{"formula": "Co₂NiSi₂Ti(100)", "sg": "Pmn2₁, #31", "case": "d_slab = 7.2 Å", "xc": "DFT-r2SCAN", "average nearest-neighbor distance [Å]": 2.258, "slab thickness between the outermost nuclei [Å]": 5.831, "shortest nearest-neighbor distance [Å]": 2.215}
{"formula": "CuPdRhSe4", "sg": "Imma", "xc": "DFT-r2SCAN", "spectral position of the reflectivity minimum [nm]": 650, "R at the reflectance dip [%]": 46}
{"formula": "MgZnBe4N4", "sg": "R3m", "xc": "DFT-r2SCAN", "V/N [Å3/atom]": 8}
{"formula": "As₂CuGa₃Te₂", "sg": "P4̄m2, #115", "xc": "DFT-r2SCAN", "formation energy from the elements [eV atom⁻¹]": -0.4}